CoInTeO6 (space group No. 149) (at 600 K) was studied in r2SCAN+U, where its cubic forces at classical thermal displacements percent of harmonic equals 18, its four phonon percent of heat carrying phonons scattering equals 7 and its tunnelling percent of conductivity equals 3. Within GGA-PBEsol, SrCuAgGeS3Se (space group No. 1) (at 8 GPa) (remark: without LO-TO splitting) is found to have a highest zone-center phonon of 420 cm-1. Within r2SCAN+rVV10, La7MnCl12 (space group No. 148) is found to have an electron mass (along c) of 0.63 m_e. Ti4ZrC2Se (space group No. 187) was studied in r²SCAN, where its density of states within about 0.2 eV of the Fermi level equals 0.377 states/eV per atom. Within HSE06+D3, LuSi (space group No. 63) is found to have a formation energy of -0.9 eV/atom. Within GFN1-xTB (tight binding), Ga4AlAs5 (space group No. 82) is found to have a bulk modulus of 51 GPa. Within r2SCAN+U+rVV10, K5TiCl8 (space group Cmmm) is found to have a formation energy of -2.1 eV/atom. Mn3(PO4)2 (space group No. 14) was studied in r2SCAN+U, where its bulk modulus equals 88 GPa. Y2Sc2GaN5 (space group No. 71) was studied in MVS, where its computed band gap equals 1.0 eV. Y3Bi5O12 (space group No. 217) was studied in r²SCAN, where its highest polar longitudinal frequency equals 654 cm-1. Within HSE06 + SOC, AgGeSiP3 (space group No. 8) is found to have a undoped Seebeck coefficient (300 K) of -177 μV/K, a undoped Seebeck coefficient (600 K) of -106 μV/K and a undoped Seebeck coefficient (900 K) of -91 μV/K. Zr3As2(001) (space group No. 62) (10.1 Å film) was studied in HSE06, where its density of states within about 0.2 eV of the Fermi level equals 0.502 states/eV per atom. Within Tersoff (force field), SiGe (space group No. 44) (-2.4% biaxial strain in the (001) plane) is found to have an energy relative to the unstrained cell of 14.62 meV/atom and a mean in-plane stress, positive in tension of -4.367 GPa. MoMn5 (space group No. 216) was studied in r²SCAN, where its electrons per atom (filled shells, Mo 4d) equals 5.5, its band centre from the Fermi level (filled shells, Mo 4d) equals -2.41 eV, its electrons per atom (filled shells, Mn 3d) equals 5.8 and its band centre from the Fermi level (filled shells, Mn 3d) equals -2.55 eV. Within r²SCAN, BaGeF6 (space group R-3m) is found to have a shear modulus of 16.2 GPa, a Young's modulus of 43.7 GPa, a Poisson ratio of 0.35, a density of 4.74 g/cm³, a hydrostatic bulk modulus of 49.3 GPa and a universal anisotropy index of 4.4. As measured, it has a density of 4.56 g/cm³. Zn4As2Se (space group No. 63) was studied in r2SCAN + SOC, where its valence spin splitting equals 0.00 meV, its valence spin splitting coefficient α equals 0.00 eV Å, its conduction spin splitting equals 0.00 meV and its conduction spin splitting coefficient α equals 0.00 eV Å. TiNi4Ga (space group No. 12) was studied in r²SCAN, where its mean interband ε2 from 800 to 2500 nm equals 42. SrZn2F6 (space group No. 12) (-2.4% biaxial strain in the (001) plane) was studied in SevenNet-l3i5+D3(BJ) (machine-learned potential), where its energy relative to the unstrained cell equals 5.000 meV/atom and its mean in-plane stress, positive in tension equals -2.242 GPa. V_Cs in CsErZnSe3 (space group No. 63) was studied in HSE06 (remark: further charges may be stable; 4f levels left out), where its transition level above valence band (0/-1) equals 0.07 eV and its transition level below conduction band (0/-1) equals 2.98 eV. Rb3Li2GaF9 (space group P-3m1) was studied in r²SCAN, where its spin polarisation of current equals -100 %. Within r2SCAN+rVV10, Cs2Rb2CdP2 (space group No. 166) is found to have a computed band gap of 1.0 eV. Within r²SCAN, Ca6SiBi2(100) (space group No. 14) is found to have a surface energy of 0.6 J/m2. The (111) surface of Co3Ni4Pt (space group P4/mmm) was studied in r²SCAN, where its work function equals 4.7 eV. SrCaCuGeSi2(001) (space group No. 69) (terminated by half a layer of Ca, with Ge beneath) was studied in r²SCAN, where its tensile surface stress averaged over directions equals -0.8 N/m.